First-principles data

With r2SCAN+rVV10 shifted to the HSE06 gap, we obtain for rhombohedral Cs2Rb2CdAs2 (R-3m) a computed onset above band gap of 0.88 eV, an onset of direct absorption at 10 per μm of 2.37 eV, a direct absorption at 589 nm of 2.6 per μm and an efficiency of an ideal solar cell 0.5 μm thick by direct absorption of 12.4 %.
With r2SCAN+U shifted to the HSE06 gap, we obtain for Ca2FeVO6 (P21/c) a computed onset above band gap of 0.17 eV, an onset of direct absorption at 10 per μm of 2.87 eV, a direct absorption at 589 nm of 0.00 per μm and an efficiency of an ideal solar cell 0.5 μm thick by direct absorption of 8.1 %.
Calculations on hexagonal RbSnP (P63mc) with r2SCAN+rVV10 shifted to the HSE06 gap yield a computed onset above band gap of 0.24 eV, an onset of direct absorption at 10 per μm of 2.45 eV, a direct absorption at 589 nm of 4.3 per μm and an efficiency of an ideal solar cell 0.5 μm thick by direct absorption of 26.0 %.
With r2SCAN+rVV10 shifted to the HSE06 gap, we obtain for triclinic Rb2MnSe2S (P-1) a computed onset above band gap of 0.08 eV, an onset of direct absorption at 10 per μm of 1.11 eV, a direct absorption at 589 nm of 13 per μm and an efficiency of an ideal solar cell 0.5 μm thick by direct absorption of 28.1 %.
Calculations on monoclinic Na3PdIn2O6 (C2/m) with r2SCAN shifted to the HSE06 gap yield a computed onset above band gap of 0.12 eV, an onset of direct absorption at 10 per μm of 2.63 eV, a direct absorption at 589 nm of 0.00 per μm and an efficiency of an ideal solar cell 0.5 μm thick by direct absorption of 9.0 %.
With r2SCAN+rVV10 shifted to the HSE06 gap, we obtain for triclinic C7H14N4OS (P-1) a computed onset above band gap of 0.04 eV, an onset of direct absorption at 10 per μm of 3.72 eV, a direct absorption at 589 nm of 0.00 per μm and an efficiency of an ideal solar cell 0.5 μm thick by direct absorption of 0.6 %.
With r2SCAN+rVV10 shifted to the HSE06 gap, we obtain for orthorhombic RbKAuSb (Ama2) a computed onset above band gap of 0.35 eV, an onset of direct absorption at 10 per μm of 2.35 eV, a direct absorption at 589 nm of 2.0 per μm and an efficiency of an ideal solar cell 0.5 μm thick by direct absorption of 21.3 %.
Calculations on trigonal BaRhPuO6 (P-31c) with r2SCAN shifted to the HSE06 gap yield a computed onset above band gap of 0.10 eV, an onset of direct absorption at 10 per μm of 1.89 eV, a direct absorption at 589 nm of 16 per μm and an efficiency of an ideal solar cell 0.5 μm thick by direct absorption of 24.2 %.
With r2SCAN+rVV10 shifted to the HSE06 gap, we obtain for rhombohedral CrGeTe3 (R-3) a computed onset above band gap of 0.51 eV, an onset of direct absorption at 10 per μm of 1.52 eV, a direct absorption at 589 nm of 21 per μm and an efficiency of an ideal solar cell 0.5 μm thick by direct absorption of 17.2 %.
With r2SCAN+U shifted to the HSE06 gap, we obtain for Zn2Ni3O8 (P63mc) a computed onset above band gap of 0.27 eV, an onset of direct absorption at 10 per μm of 2.29 eV, a direct absorption at 589 nm of 1.1 per μm and an efficiency of an ideal solar cell 0.5 μm thick by direct absorption of 17.8 %.
Calculations on orthorhombic ScTaRh2Sb2 (Pmn21) with r2SCAN shifted to the HSE06 gap yield a computed onset above band gap of 0.76 eV, an onset of direct absorption at 10 per μm of 2.19 eV, a direct absorption at 589 nm of 5.4 per μm and an efficiency of an ideal solar cell 0.5 μm thick by direct absorption of 13.6 %.
Calculations on RbTiBr3 (P-1) with r2SCAN+U+rVV10 shifted to the HSE06 gap yield a computed onset above band gap of 1.02 eV, an onset of direct absorption at 10 per μm of 4.25 eV, a direct absorption at 589 nm of 0.00 per μm and an efficiency of an ideal solar cell 0.5 μm thick by direct absorption of 2.2 %.
With r2SCAN+rVV10 shifted to the HSE06 gap, we obtain for monoclinic RbAuPSe2S (C2/m) a computed onset above band gap of 0.25 eV, an onset of direct absorption at 10 per μm of 3.25 eV, a direct absorption at 589 nm of 0.56 per μm and an efficiency of an ideal solar cell 0.5 μm thick by direct absorption of 16.2 %.
Calculations on orthorhombic TlAgF4 (Cmmm) with r2SCAN shifted to the HSE06 gap yield a computed onset above band gap of 0.09 eV, an onset of direct absorption at 10 per μm of 2.47 eV, a direct absorption at 589 nm of 6.8 per μm and an efficiency of an ideal solar cell 0.5 μm thick by direct absorption of 29.7 %.
Calculations on monoclinic CsTe4 (P21/c) with r2SCAN+rVV10 shifted to the HSE06 gap yield a computed onset above band gap of 0.19 eV, an onset of direct absorption at 10 per μm of 1.30 eV, a direct absorption at 589 nm of 34 per μm and an efficiency of an ideal solar cell 0.5 μm thick by direct absorption of 26.6 %.
Calculations on monoclinic Cu2CdGeSeS3 (Cm) with r2SCAN shifted to the HSE06 gap yield a computed onset above band gap of 0.03 eV, an onset of direct absorption at 10 per μm of 2.39 eV, a direct absorption at 589 nm of 6.3 per μm and an efficiency of an ideal solar cell 0.5 μm thick by direct absorption of 31.7 %.
With r2SCAN+rVV10 shifted to the HSE06 gap, we obtain for monoclinic Tl3PmDy2S6 (C2/m) (remark: 4f levels left out) a computed onset above band gap of 0.93 eV, an onset of direct absorption at 10 per μm of 3.68 eV, a direct absorption at 589 nm of 0.00 per μm and an efficiency of an ideal solar cell 0.5 μm thick by direct absorption of 2.4 %.
Calculations on Sn2SeBrCl (P2/c) with r2SCAN+rVV10 shifted to the HSE06 gap yield a computed onset above band gap of 0.39 eV, an onset of direct absorption at 10 per μm of 2.55 eV, a direct absorption at 589 nm of 2.2 per μm and an efficiency of an ideal solar cell 0.5 μm thick by direct absorption of 19.9 %.
Calculations on monoclinic NaLa2InSe4 (P2/m) with r2SCAN+rVV10 shifted to the HSE06 gap yield a computed onset above band gap of 0.94 eV, an onset of direct absorption at 10 per μm of 2.84 eV, a direct absorption at 589 nm of 1.1 per μm and an efficiency of an ideal solar cell 0.5 μm thick by direct absorption of 11.6 %.
With r2SCAN+U shifted to the HSE06 gap, we obtain for K2AgUCl8 (P2/m) a computed onset above band gap of 0.08 eV, an onset of direct absorption at 10 per μm of 4.03 eV and an efficiency of an ideal solar cell 0.5 μm thick by direct absorption of 15.8 %.
Calculations on Pb4InSb3O13 (R3m) with r2SCAN shifted to the HSE06 gap yield a computed onset above band gap of 0.61 eV, an onset of direct absorption at 10 per μm of 3.94 eV, a direct absorption at 589 nm of 0.00 per μm and an efficiency of an ideal solar cell 0.5 μm thick by direct absorption of 4.7 %.
Calculations on CaRhF6 (P312) with r2SCAN shifted to the HSE06 gap yield a computed onset above band gap of 0.07 eV, an onset of direct absorption at 10 per μm of 3.43 eV, a direct absorption at 589 nm of 0.00 per μm and an efficiency of an ideal solar cell 0.5 μm thick by direct absorption of 5.6 %.
Calculations on rhombohedral NiSb3(PO4)6 (R3) with r2SCAN+U shifted to the HSE06 gap yield a computed onset above band gap of 0.02 eV, an onset of direct absorption at 10 per μm of 2.73 eV, a direct absorption at 589 nm of 0.00 per μm and an efficiency of an ideal solar cell 0.5 μm thick by direct absorption of 10.8 %.
With r2SCAN+rVV10 shifted to the HSE06 gap, we obtain for Rb3VTeSe3 (R3m) a computed onset above band gap of 0.03 eV, an onset of direct absorption at 10 per μm of 2.28 eV, a direct absorption at 589 nm of 1.6 per μm and an efficiency of an ideal solar cell 0.5 μm thick by direct absorption of 20.8 %.